HfNiRh4Zn2 (P4/mmm); r²SCAN; modulus of the Ni atomic spin moment with SO coupling: 1.17 μB; modulus of the Rh atomic spin moment with SO coupling: 0.35 μB; net μ_spin (SOC): 2.21 μB per formula unit
CsK2OsBr8 (No. 10); r2SCAN+rVV10; modulus of the Os atomic spin moment with SO coupling: 1.11 μB
Ce4PuS10 (No. 87); r²SCAN; modulus of the Pu atomic spin moment with SO coupling: 3.91 μB
C8H24FeN2Se10Sn4 (No. 82); r2SCAN+rVV10; modulus of the Fe atomic spin moment with SO coupling: 3.35 μB; net μ_spin (SOC): 4.00 μB per formula unit